DFT results

Crystal	Symmetry	Theory	Result
Ag1 La2 Zn2	P4/mbm	DFT-r2SCAN	energy above hull 72 meV/atom; cohesive energy 3.01 eV/atom; states at Fermi level 0.81 per eV per atom; unenhanced Sommerfeld coefficient 9.60 mJ/(mol K²); density 7.03 g/cm³
YPd2Sn	P21/m	DFT-r2SCAN	energy above hull 25 meV/atom; cohesive energy 4.78 eV/atom; states at Fermi level 0.42 per eV per atom; unenhanced Sommerfeld coefficient 3.92 mJ/(mol K²); density 8.93 g/cm³; formation energy with spin-orbit coupling -0.882 eV/atom
Bi1 Pt1 Rb1	C2/m	r²SCAN+rVV10	energy above hull 0.0 meV/atom; cohesive energy 3.54 eV/atom; states at Fermi level 0.39 per eV per atom; unenhanced Sommerfeld coefficient 2.79 mJ/(mol K²); density 8.59 g/cm³; formation energy with spin-orbit coupling -0.323 eV/atom
La3 Tl5	Cmcm	DFT-r2SCAN	energy above hull 0.0 meV/atom; cohesive energy 3.32 eV/atom; states at Fermi level 0.60 per eV per atom; unenhanced Sommerfeld coefficient 11.28 mJ/(mol K²); density 9.90 g/cm³; formation energy with spin-orbit coupling -0.604 eV/atom
Bi2 C1 Sc2 Zr2	I4/mmm	DFT-r2SCAN	energy above hull 114 meV/atom; cohesive energy 5.21 eV/atom; states at Fermi level 0.73 per eV per atom; unenhanced Sommerfeld coefficient 12.11 mJ/(mol K²); density 7.50 g/cm³; formation energy with spin-orbit coupling -0.669 eV/atom
Na1 O8 Rh3 Tl2	R3m	DFT-r2SCAN	energy above hull 44 meV/atom; cohesive energy 4.15 eV/atom; states at Fermi level 0.09 per eV per atom; unenhanced Sommerfeld coefficient 2.9 mJ/(mol K²); density 7.80 g/cm³; formation energy with spin-orbit coupling -0.980 eV/atom
Ir1 Pt2 S6	C2/m	r²SCAN+rVV10	energy above hull 83 meV/atom; cohesive energy 4.65 eV/atom; states at Fermi level 0.45 per eV per atom; unenhanced Sommerfeld coefficient 9.45 mJ/(mol K²); density 7.46 g/cm³; formation energy with spin-orbit coupling -0.398 eV/atom
Al1 Au1 Ga1 Ti1	Pmmm	DFT-r2SCAN	energy above hull 19 meV/atom; cohesive energy 4.12 eV/atom; states at Fermi level 0.48 per eV per atom; unenhanced Sommerfeld coefficient 4.56 mJ/(mol K²); density 8.99 g/cm³; formation energy with spin-orbit coupling -0.503 eV/atom
Ca2Ga5Sn	Cmcm	DFT-r2SCAN	energy above hull 59 meV/atom; cohesive energy 3.13 eV/atom; states at Fermi level 0.31 per eV per atom; unenhanced Sommerfeld coefficient 5.76 mJ/(mol K²); density 5.15 g/cm³; formation energy with spin-orbit coupling -0.429 eV/atom
Au5 Ca1 Pd2	Pbam	DFT-r2SCAN	energy above hull 51 meV/atom; cohesive energy 3.78 eV/atom; states at Fermi level 0.25 per eV per atom; unenhanced Sommerfeld coefficient 4.64 mJ/(mol K²); density 14.54 g/cm³; formation energy with spin-orbit coupling -0.354 eV/atom
B1 La1 Ni1 Rh2	P4/mmm	DFT-r2SCAN	energy above hull 21 meV/atom; cohesive energy 5.75 eV/atom; states at Fermi level 0.13 per eV per atom; unenhanced Sommerfeld coefficient 1.60 mJ/(mol K²); density 9.28 g/cm³
K1 Rh1 Se3 U1	Cmcm	r²SCAN+rVV10	energy above hull 56 meV/atom; cohesive energy 4.68 eV/atom; states at Fermi level 0.38 per eV per atom; unenhanced Sommerfeld coefficient 5.34 mJ/(mol K²); density 6.85 g/cm³; formation energy with spin-orbit coupling -1.215 eV/atom
Ca3 Cu4 Ni4	I-43m	DFT-r2SCAN	energy above hull 61 meV/atom; cohesive energy 3.73 eV/atom; states at Fermi level 0.18 per eV per atom; unenhanced Sommerfeld coefficient 4.6 mJ/(mol K²); density 5.42 g/cm³
Al1 O9 Sr3 V2	P-3m1	r²SCAN+U	energy above hull 56 meV/atom; states at Fermi level 0.20 per eV per atom; unenhanced Sommerfeld coefficient 7.0 mJ/(mol K²); density 5.36 g/cm³
Al3 Ni1 Zr2	P6_3/mmc	DFT-r2SCAN	energy above hull 9 meV/atom; cohesive energy 5.10 eV/atom; states at Fermi level 0.60 per eV per atom; unenhanced Sommerfeld coefficient 8.52 mJ/(mol K²); density 5.38 g/cm³
V8Mo3	C2/m	DFT-r2SCAN	energy above hull 6 meV/atom; cohesive energy 5.02 eV/atom; states at Fermi level 1.16 per eV per atom; unenhanced Sommerfeld coefficient 30.1 mJ/(mol K²); density 7.58 g/cm³
Ba1 Ge2 In4	P4_2/mnm	DFT-r2SCAN	energy above hull 138 meV/atom; cohesive energy 3.00 eV/atom; states at Fermi level 0.37 per eV per atom; unenhanced Sommerfeld coefficient 6.09 mJ/(mol K²); density 6.51 g/cm³
Fe4 Pd1 Pt1	F-43m	DFT-r2SCAN	energy above hull 86 meV/atom; cohesive energy 4.84 eV/atom; states at Fermi level 0.47 per eV per atom; unenhanced Sommerfeld coefficient 6.66 mJ/(mol K²); density 11.18 g/cm³; formation energy with spin-orbit coupling -0.092 eV/atom
Mg1 Y2	P4/mmm	DFT-r2SCAN	energy above hull 17 meV/atom; cohesive energy 3.37 eV/atom; states at Fermi level 1.05 per eV per atom; unenhanced Sommerfeld coefficient 7.41 mJ/(mol K²); density 3.76 g/cm³
Pd4 Si6 Y5	Immm	DFT-r2SCAN	energy above hull 0.0 meV/atom; cohesive energy 5.35 eV/atom; states at Fermi level 0.25 per eV per atom; unenhanced Sommerfeld coefficient 8.8 mJ/(mol K²); density 6.11 g/cm³
Ag1 Hf1 Zn11	C2/m	DFT-r2SCAN	energy above hull 31 meV/atom; cohesive energy 2.04 eV/atom; states at Fermi level 0.20 per eV per atom; unenhanced Sommerfeld coefficient 6.2 mJ/(mol K²); density 8.65 g/cm³; formation energy with spin-orbit coupling -0.085 eV/atom
Pt5Ag2Zn	I4/mmm	DFT-r2SCAN	energy above hull 42 meV/atom; cohesive energy 4.63 eV/atom; states at Fermi level 0.80 per eV per atom; unenhanced Sommerfeld coefficient 15.12 mJ/(mol K²); density 16.86 g/cm³; formation energy with spin-orbit coupling -0.161 eV/atom
La6 P1 Se5	C2/m	r²SCAN+rVV10	energy above hull 0.0 meV/atom; cohesive energy 5.77 eV/atom; states at Fermi level 0.51 per eV per atom; unenhanced Sommerfeld coefficient 14.4 mJ/(mol K²); density 6.22 g/cm³
Au7 Rh1	Fm-3m	DFT-r2SCAN	energy above hull 71 meV/atom; cohesive energy 3.60 eV/atom; states at Fermi level 0.59 per eV per atom; unenhanced Sommerfeld coefficient 11.12 mJ/(mol K²); density 18.07 g/cm³; formation energy with spin-orbit coupling 0.059 eV/atom